Simulation summary

We ran r²SCAN+rVV10 on BaRaS4Si (Pnma) and found that its cell volume (Z = 4) is 775.0 Å³ and its volume per atom is 27.68 Å³.
When GeRh2SiSr (Cm) is calculated with PBEsol, the cell volume is 540.3 Å³, the number of formula units Z is 6 and the volume per atom is 18.01 Å³.
When ZnAlBS4 (I-4) is calculated with PBEsol, the cell volume is 256.9 Å³, the number of formula units Z is 2 and the volume per atom is 18.35 Å³.
When B3Ca5FO9 (Cm) is calculated with MACE-MPA-0 (machine-learned potential), the cell volume (Z = 2) is 467.7 Å³.
When K2O2Pt (Immm) is calculated with HSE06, the cell volume (10 atoms) is 173.1 Å³.
When Si4TaW2Zr (Pm) is calculated with SevenNet-l3i5 (machine-learned potential), the cell volume is 122.3 Å³ and the number of atoms in the cell is 8.
When GaHfZn2 (F222) is calculated with r²SCAN+SOC, the cell volume (Z = 4) is 264.8 Å³.
We ran PET-OMat-S (machine-learned potential) on Al3Ge (Fm-3m) and found that its cell volume is 281.7 Å³, its number of formula units Z is 4 and its volume per atom is 17.60 Å³.
We ran HSEsol on Ca2MgO7Si2 (P-421m) and found that its cell volume (Z = 2) is 299.3 Å³.
When Ag4AlB2GaS8 (C2) is calculated with r²SCAN, the cell volume is 597.3 Å³, the number of formula units Z is 2 and the volume per atom is 18.67 Å³.
When InN (F-43m) is calculated with PBEsol, the cell volume is 124.2 Å³ and the number of atoms in the cell is 8.
When Sn3As4 (P-43m) is calculated with r²SCAN+SOC, the cell volume is 196.5 Å³ and the number of formula units Z is 1.
We ran r²SCAN+rVV10 on CCa2F2N2 (P-3m1) and found that its cell volume (Z = 1) is 97.65 Å³ and its volume per atom is 13.95 Å³.
When O6RuSr2Zn (C2/m) is calculated with WC, the cell volume is 243.7 Å³ and the number of formula units Z is 2.
We ran r²SCAN+SOC on Hf3MoGa2 (P2/m) and found that its cell volume (Z = 1) is 108.4 Å³.
We ran r²SCAN+rVV10 on AlCs2LiSb2 (Ibam) and found that its cell volume is 818.4 Å³ and its number of formula units Z is 4.
When Hf3CoPd2Ge3 (Amm2) is calculated with PBE, the cell volume (Z = 2) is 297.6 Å³ and the volume per atom is 16.53 Å³.
We ran SevenNet-l3i5 (machine-learned potential) on AlF5Fe (Immm) and found that its cell volume (14 atoms) is 171.7 Å³.
We ran r²SCAN on LaO6SbW (Pca21) and found that its cell volume (36 atoms) is 551.9 Å³ and its volume per atom is 15.33 Å³.
We ran PET-OMat-S (machine-learned potential) on Ga2PSb (P3m1) and found that its cell volume (4 atoms) is 101.4 Å³ and its volume per atom is 25.36 Å³.
We ran PBE on Cu2Ni (Fm-3m) and found that its cell volume is 165.7 Å³ and its number of formula units Z is 4.
We ran r²SCAN on MgIn2O4 (I4/mmm) and found that its cell volume is 160.6 Å³, its number of formula units Z is 2 and its volume per atom is 11.47 Å³.
We ran optB86b-vdW on MgPd5Se (P4/mmm) and found that its cell volume (Z = 1) is 112.0 Å³ and its volume per atom is 16.00 Å³.
When PRu5V2 (Pbam) is calculated with r²SCAN, the cell volume is 208.5 Å³, the number of formula units Z is 2 and the volume per atom is 13.03 Å³.
When Fe7Co24Sn (Pm-3m) is calculated with r²SCAN, the cell volume is 361.9 Å³ and the number of formula units Z is 1.
We ran r²SCAN on CoIrP (F-43m) and found that its cell volume is 153.1 Å³ and its number of formula units Z is 4.
When TiSi2C3 (I-4m2) is calculated with r²SCAN, the cell volume (Z = 2) is 135.1 Å³.
We ran r²SCAN on Sc2Pt4InAl (P-3m1) and found that its cell volume is 143.1 Å³ and its number of formula units Z is 1.
When OsP4Ru (P2/m) is calculated with LDA, the cell volume (6 atoms) is 85.30 Å³.
When Al4Ga3Sb7 (I-4m2) is calculated with r²SCAN, the cell volume is 817.8 Å³ and the number of formula units Z is 2.
When C2NbSi (P3m1) is calculated with SevenNet-l3i5 (machine-learned potential), the cell volume (16 atoms) is 197.7 Å³ and the volume per atom is 12.36 Å³.
When AlCsO4Si (Pna21) is calculated with PBEsol, the cell volume is 459.5 Å³ and the number of atoms in the cell is 28.